1. TaNiAl2 (space group Fm-3m): LDA conventional cell volume 221.9 Å³, number of formula units Z 4
2. Pb2ZrSnO6 (space group No. 99): PBE cell volume (10 atoms) 146.1 Å³, volume per atom 14.61 Å³
3. MgCaO2 (space group No. 166): LDA+U unit cell volume (hexagonal axes, 12 atoms) 132.5 Å³
4. Mg5STe4 (space group No. 160): PBEsol unit cell volume (hexagonal axes) 947.9 Å³, number of atoms in the cell 30
5. TlTiO(PO4) (space group Pna21): HSEsol cell volume 868.5 Å³, number of atoms in the cell 64, volume per atom 13.57 Å³
6. TaMnPt2 (space group No. 139): r2SCAN unit cell volume 121.9 Å³, number of atoms in the cell 8, volume per atom 15.24 Å³
7. Ag6Mn2O7 (space group P2/c): PBE+U cell volume V (Z = 2) 450.0 Å³
8. Zn5In2S8 (space group I-4m2): PBEsol unit-cell volume (30 atoms) 633.0 Å³
9. PBr2 (space group No. 2): PET-OMAD-S+D3(BJ) (machine-learned potential) cell volume V 160.8 Å³, number of formula units Z 2, volume per atom 26.79 Å³
10. KBeSb (space group No. 194): HSE06 unit cell volume 166.5 Å³, number of atoms in the cell 6
11. Co2Ti3Sb(PO4)6 (space group No. 1): r²SCAN+U conventional cell volume (Z = 1) 445.3 Å³
12. NaLi5P2 (space group No. 156): PBEsol cell volume 128.7 Å³, number of formula units Z 1
13. Ga2S2Se (space group No. 164): PBE+D3(BJ) cell volume V 113.3 Å³, number of atoms in the cell 5
14. Mn3PtNi2Sb3 (space group No. 156): PET-OMat-S (machine-learned potential) volume of the conventional unit cell 164.4 Å³, number of atoms in the cell 9, volume per atom 18.26 Å³
15. TlKS (space group No. 62): optB88-vdW (remark: doubtful: it relaxed to a cell whose proportions differ from the given one's by over 8%) conventional cell volume (Z = 4) 361.7 Å³
16. Co2BeB (space group P-6m2): r2SCAN unit cell volume (4 atoms) 34.80 Å³
17. CaRh6Sn6 (space group No. 71): r2SCAN cell volume V 477.6 Å³, number of atoms in the cell 26, volume per atom 18.37 Å³
18. CuNi3O4 (space group Fmmm): PBEsol unit cell volume 315.2 Å³, number of formula units Z 4, volume per atom 9.851 Å³
19. BaTiO3 (space group No. 87): r2SCAN unit-cell volume 610.6 Å³, number of formula units Z 8
20. Ni4Al (space group No. 87): SG4 volume of the unit cell (10 atoms) 108.4 Å³
21. Sb4PTe7 (space group P-3m1): rev-vdW-DF2 unit cell volume 372.0 Å³, number of formula units Z 1
22. ZrMoS4 (space group No. 6): GFN1-xTB (tight binding) (remark: doubtful: it relaxed to a cell whose proportions differ from the given one's by over 8%) unit-cell volume (6 atoms) 116.2 Å³
23. V3CdN2 (space group P63/mmc): SevenNet-0 (machine-learned potential) unit cell volume 140.4 Å³, number of atoms in the cell 12
24. AgInTe2 (space group No. 166): SevenNet-l3i5 (machine-learned potential) conventional cell volume (hexagonal axes) 333.3 Å³, number of formula units Z 3